Simulation summary

When electrons in BaCu$_2$P$_4$ (space group No. 70) is calculated with HSE06 + SOC, the thermopower S with 1e+18 carriers/cm³ at 300 K is -1 μV/K, the thermopower S with 1e+19 carriers/cm³ at 300 K is -2 μV/K, the thermopower S with 1e+20 carriers/cm³ at 300 K is -18 μV/K and the thermopower S with 1e+21 carriers/cm³ at 300 K is -28 μV/K. When holes in AgInTeSe (space group No. 24) is calculated with HSE06 + SOC, the thermopower S with 1e+18 carriers/cm³ at 300 K is 462 μV/K, the thermopower S with 1e+19 carriers/cm³ at 300 K is 274 μV/K, the thermopower S with 1e+20 carriers/cm³ at 300 K is 117 μV/K and the thermopower S with 1e+21 carriers/cm³ at 300 K is 36 μV/K. When holes in YWN3 (space group R3c) is calculated with r2SCAN + SOC, the thermopower S with 1e+18 carriers/cm³ at 300 K is 676 μV/K, the thermopower S with 1e+19 carriers/cm³ at 300 K is 479 μV/K, the thermopower S with 1e+20 carriers/cm³ at 300 K is 286 μV/K and the thermopower S with 1e+21 carriers/cm³ at 300 K is 125 μV/K. When holes in InSb$_2$Se (space group No. 12) is calculated with r2SCAN + SOC (remark: The undoped crystal's own electrons and holes change the coefficient by 10 μV/K or more up to 10¹⁹ per cm³ at 300 K, up to 10²⁰ at 600 K and up to 10²⁰ at 900 K, and the second set's often at heavier doping and lower temperature too. Those values hang on the overlap, and on giving electrons and holes the same relaxation time. r2SCAN can close a real gap. HSE06 gives these bands a gap of 0.17 eV), the thermopower S with 1e+18 carriers/cm³ at 300 K is 33 μV/K, the thermopower S with 1e+19 carriers/cm³ at 300 K is 91 μV/K, the thermopower S with 1e+20 carriers/cm³ at 300 K is 87 μV/K and the thermopower S with 1e+21 carriers/cm³ at 300 K is 18 μV/K. When electrons in scheelite ZrGeO$_4$ is calculated with HSE06 + SOC, the thermopower S with 1e+18 carriers/cm³ at 300 K is -651 μV/K, the thermopower S with 1e+19 carriers/cm³ at 300 K is -453 μV/K, the thermopower S with 1e+20 carriers/cm³ at 300 K is -259 μV/K and the thermopower S with 1e+21 carriers/cm³ at 300 K is -94 μV/K. We ran r2SCAN + SOC on electrons in Rb3MgH5 (space group I4/mcm) and found that its thermopower S with 1e+18 carriers/cm³ at 300 K is -578 μV/K, its thermopower S with 1e+19 carriers/cm³ at 300 K is -381 μV/K, its thermopower S with 1e+20 carriers/cm³ at 300 K is -194 μV/K and its thermopower S with 1e+21 carriers/cm³ at 300 K is -59 μV/K. We ran r2SCAN + SOC on holes in Ba$_2$SiSe$_3$S (space group No. 11) and found that its thermopower S with 1e+18 carriers/cm³ at 300 K is 578 μV/K, its thermopower S with 1e+19 carriers/cm³ at 300 K is 381 μV/K, its thermopower S with 1e+20 carriers/cm³ at 300 K is 193 μV/K and its thermopower S with 1e+21 carriers/cm³ at 300 K is 41 μV/K. When electrons in Sn3SeS3 (space group P21/m) is calculated with HSE06 + SOC, the thermopower S with 1e+18 carriers/cm³ at 300 K is -289 μV/K, the thermopower S with 1e+19 carriers/cm³ at 300 K is -157 μV/K, the thermopower S with 1e+20 carriers/cm³ at 300 K is -89 μV/K and the thermopower S with 1e+21 carriers/cm³ at 300 K is -57 μV/K. We ran r2SCAN + SOC on electrons in MgB$_4$ (space group No. 62) (remark: The undoped crystal's own electrons and holes change the coefficient by 10 μV/K or more up to 10¹⁹ per cm³ at 600 K and up to 10¹⁹ at 900 K, and the second set's often at heavier doping and lower temperature too. Those values, of which some even have their sign reversed, hang on the gap, and on giving electrons and holes the same relaxation time. r2SCAN usually makes a gap too narrow. HSE06 gives these bands a gap of 0.67 eV) and found that its thermopower S with 1e+18 carriers/cm³ at 300 K is -563 μV/K, its thermopower S with 1e+19 carriers/cm³ at 300 K is -366 μV/K, its thermopower S with 1e+20 carriers/cm³ at 300 K is -179 μV/K and its thermopower S with 1e+21 carriers/cm³ at 300 K is -47 μV/K. We ran HSE06 + SOC on electrons in Cd4TeSeS2 (space group I-42m) and found that its thermopower S with 1e+18 carriers/cm³ at 300 K is -241 μV/K, its thermopower S with 1e+19 carriers/cm³ at 300 K is -86 μV/K and its thermopower S with 1e+20 carriers/cm³ at 300 K is -24 μV/K. When holes in ScI3 (space group R-3) is calculated with r2SCAN + SOC, the thermopower S with 1e+18 carriers/cm³ at 300 K is 542 μV/K, the thermopower S with 1e+19 carriers/cm³ at 300 K is 345 μV/K, the thermopower S with 1e+20 carriers/cm³ at 300 K is 164 μV/K and the thermopower S with 1e+21 carriers/cm³ at 300 K is 44 μV/K. When electrons in Ag$_2$MgInF$_7$ (space group No. 74) is calculated with r2SCAN + SOC, the thermopower S with 1e+18 carriers/cm³ at 300 K is -410 μV/K, the thermopower S with 1e+19 carriers/cm³ at 300 K is -218 μV/K and the thermopower S with 1e+20 carriers/cm³ at 300 K is -71 μV/K. We ran r2SCAN + SOC on holes in Cu$_2$GaAlSe$_4$ (space group No. 82) (remark: The undoped crystal's own electrons and holes change the coefficient by 10 μV/K or more up to 10¹⁸ per cm³ at 900 K, and the second set's often at heavier doping and lower temperature too. Those values hang on the gap, and on giving electrons and holes the same relaxation time. r2SCAN usually makes a gap too narrow. HSE06 gives these bands a gap of 1.73 eV) and found that its thermopower S with 1e+18 carriers/cm³ at 300 K is 496 μV/K, its thermopower S with 1e+19 carriers/cm³ at 300 K is 308 μV/K, its thermopower S with 1e+20 carriers/cm³ at 300 K is 164 μV/K and its thermopower S with 1e+21 carriers/cm³ at 300 K is 76 μV/K. We ran r2SCAN + SOC on holes in SrWN3 (space group P1) (remark: The undoped crystal's own electrons and holes change the coefficient by 10 μV/K or more up to 10¹⁸ per cm³ at 900 K, and the second set's often at heavier doping and lower temperature too. Those values hang on the gap, and on giving electrons and holes the same relaxation time. r2SCAN usually makes a gap too narrow. HSE06 gives these bands a gap of 1.92 eV) and found that its thermopower S with 1e+18 carriers/cm³ at 300 K is 680 μV/K, its thermopower S with 1e+19 carriers/cm³ at 300 K is 482 μV/K, its thermopower S with 1e+20 carriers/cm³ at 300 K is 286 μV/K and its thermopower S with 1e+21 carriers/cm³ at 300 K is 104 μV/K. We ran r2SCAN + SOC on electrons in BiScO3 (space group Pnma) and found that its thermopower S with 1e+18 carriers/cm³ at 300 K is -658 μV/K, its thermopower S with 1e+19 carriers/cm³ at 300 K is -461 μV/K, its thermopower S with 1e+20 carriers/cm³ at 300 K is -273 μV/K and its thermopower S with 1e+21 carriers/cm³ at 300 K is -114 μV/K. We ran HSE06 + SOC on electrons in BaHf(AsO$_4$)$_2$ (space group No. 12) and found that its thermopower S with 1e+18 carriers/cm³ at 300 K is -436 μV/K, its thermopower S with 1e+19 carriers/cm³ at 300 K is -252 μV/K, its thermopower S with 1e+20 carriers/cm³ at 300 K is -136 μV/K and its thermopower S with 1e+21 carriers/cm³ at 300 K is -37 μV/K. When electrons in CsBO$_2$ (space group No. 167) is calculated with r2SCAN + SOC, the thermopower S with 1e+18 carriers/cm³ at 300 K is -414 μV/K, the thermopower S with 1e+19 carriers/cm³ at 300 K is -222 μV/K and the thermopower S with 1e+20 carriers/cm³ at 300 K is -73 μV/K. When holes in NbIrSn (space group F-43m) is calculated with HSE06 + SOC, the thermopower S with 1e+18 carriers/cm³ at 300 K is 624 μV/K, the thermopower S with 1e+19 carriers/cm³ at 300 K is 427 μV/K, the thermopower S with 1e+20 carriers/cm³ at 300 K is 238 μV/K and the thermopower S with 1e+21 carriers/cm³ at 300 K is 99 μV/K. When holes in Li$_4$Ca$_3$Si$_2$N$_6$ (space group No. 12) is calculated with HSE06 + SOC, the thermopower S with 1e+18 carriers/cm³ at 300 K is 580 μV/K, the thermopower S with 1e+19 carriers/cm³ at 300 K is 383 μV/K, the thermopower S with 1e+20 carriers/cm³ at 300 K is 196 μV/K and the thermopower S with 1e+21 carriers/cm³ at 300 K is 53 μV/K. We ran HSE06 + SOC on holes in AgP3O8 (space group C2/m) (remark: The holes are so heavy that they may hop rather than move in bands, which the calculation assumes) and found that its thermopower S with 1e+18 carriers/cm³ at 300 K is 819 μV/K, its thermopower S with 1e+19 carriers/cm³ at 300 K is 621 μV/K, its thermopower S with 1e+20 carriers/cm³ at 300 K is 422 μV/K and its thermopower S with 1e+21 carriers/cm³ at 300 K is 224 μV/K. We ran HSE06 + SOC on holes in Ca$_3$Al$_3$TaSi$_2$O$_{14}$ (space group No. 150) and found that its thermopower S with 1e+18 carriers/cm³ at 300 K is 738 μV/K, its thermopower S with 1e+19 carriers/cm³ at 300 K is 540 μV/K, its thermopower S with 1e+20 carriers/cm³ at 300 K is 346 μV/K and its thermopower S with 1e+21 carriers/cm³ at 300 K is 167 μV/K. We ran HSE06 + SOC on electrons in Zr$_3$GeO$_8$ (space group No. 121) and found that its thermopower S with 1e+18 carriers/cm³ at 300 K is -633 μV/K, its thermopower S with 1e+19 carriers/cm³ at 300 K is -436 μV/K, its thermopower S with 1e+20 carriers/cm³ at 300 K is -249 μV/K and its thermopower S with 1e+21 carriers/cm³ at 300 K is -114 μV/K. We ran r2SCAN + SOC on electrons in ScB$_2$C$_2$ (space group No. 55) (remark: The undoped crystal's own electrons and holes change the coefficient by 10 μV/K or more up to 10²¹ per cm³ at 300 K, up to 10²¹ at 600 K and up to 10²¹ at 900 K, and the second set's often at heavier doping and lower temperature too. Those values hang on the overlap, and on giving electrons and holes the same relaxation time. r2SCAN can close a real gap) and found that its thermopower S with 1e+18 carriers/cm³ at 300 K is -3 μV/K, its thermopower S with 1e+19 carriers/cm³ at 300 K is -3 μV/K, its thermopower S with 1e+20 carriers/cm³ at 300 K is -3 μV/K and its thermopower S with 1e+21 carriers/cm³ at 300 K is -2 μV/K. When holes in α-P$_3$N$_5$ (space group No. 15) is calculated with r2SCAN + SOC, the thermopower S with 1e+18 carriers/cm³ at 300 K is 499 μV/K, the thermopower S with 1e+19 carriers/cm³ at 300 K is 303 μV/K and the thermopower S with 1e+20 carriers/cm³ at 300 K is 129 μV/K. When holes in WSeS (space group No. 187) is calculated with r2SCAN + SOC (remark: The undoped crystal's own electrons and holes change the coefficient by 10 μV/K or more up to 10¹⁸ per cm³ at 600 K and up to 10¹⁹ at 900 K, and the second set's often at heavier doping and lower temperature too. Those values hang on the gap, and on giving electrons and holes the same relaxation time. r2SCAN usually makes a gap too narrow. HSE06 gives these bands a gap of 0.98 eV), the thermopower S with 1e+18 carriers/cm³ at 300 K is 485 μV/K, the thermopower S with 1e+19 carriers/cm³ at 300 K is 289 μV/K, the thermopower S with 1e+20 carriers/cm³ at 300 K is 117 μV/K and the thermopower S with 1e+21 carriers/cm³ at 300 K is 22 μV/K. When holes in ordered Ba$_{0.5}$Sr$_{1.5}$Si (space group No. 26) is calculated with r2SCAN + SOC (remark: The undoped crystal's own electrons and holes change the coefficient by 10 μV/K or more up to 10¹⁹ per cm³ at 600 K and up to 10²⁰ at 900 K, and the second set's often at heavier doping and lower temperature too. Those values, of which some even have their sign reversed, hang on the gap, and on giving electrons and holes the same relaxation time. r2SCAN usually makes a gap too narrow. HSE06 gives these bands a gap of 0.56 eV), the thermopower S with 1e+18 carriers/cm³ at 300 K is 418 μV/K, the thermopower S with 1e+19 carriers/cm³ at 300 K is 227 μV/K and the thermopower S with 1e+20 carriers/cm³ at 300 K is 76 μV/K. When electrons in Sr$_2$OTe (space group No. 129) is calculated with r2SCAN + SOC, the thermopower S with 1e+18 carriers/cm³ at 300 K is -385 μV/K, the thermopower S with 1e+19 carriers/cm³ at 300 K is -196 μV/K and the thermopower S with 1e+20 carriers/cm³ at 300 K is -61 μV/K. We ran HSE06 + SOC on electrons in stannite Ag$_2$CdGeSe$_4$ and found that its thermopower S with 1e+18 carriers/cm³ at 300 K is -210 μV/K, its thermopower S with 1e+19 carriers/cm³ at 300 K is -72 μV/K and its thermopower S with 1e+20 carriers/cm³ at 300 K is -22 μV/K. We ran r2SCAN + SOC on electrons in PbIF (space group P4/nmm) and found that its thermopower S with 1e+18 carriers/cm³ at 300 K is -388 μV/K, its thermopower S with 1e+19 carriers/cm³ at 300 K is -200 μV/K and its thermopower S with 1e+20 carriers/cm³ at 300 K is -63 μV/K. When electrons in AgZnVO4 (space group I-4) is calculated with HSE06 + SOC, the thermopower S with 1e+18 carriers/cm³ at 300 K is -551 μV/K, the thermopower S with 1e+19 carriers/cm³ at 300 K is -354 μV/K, the thermopower S with 1e+20 carriers/cm³ at 300 K is -171 μV/K and the thermopower S with 1e+21 carriers/cm³ at 300 K is -61 μV/K. When electrons in beta-Sr$_2$GeN$_2$ is calculated with HSE06 + SOC, the thermopower S with 1e+18 carriers/cm³ at 300 K is -14 μV/K, the thermopower S with 1e+19 carriers/cm³ at 300 K is -41 μV/K, the thermopower S with 1e+20 carriers/cm³ at 300 K is -91 μV/K and the thermopower S with 1e+21 carriers/cm³ at 300 K is -21 μV/K. We ran r2SCAN + SOC on holes in high-pressure clinoenstatite (MgSiO3) (space group C2/c) and found that its thermopower S with 1e+18 carriers/cm³ at 300 K is 708 μV/K, its thermopower S with 1e+19 carriers/cm³ at 300 K is 510 μV/K, its thermopower S with 1e+20 carriers/cm³ at 300 K is 315 μV/K and its thermopower S with 1e+21 carriers/cm³ at 300 K is 140 μV/K.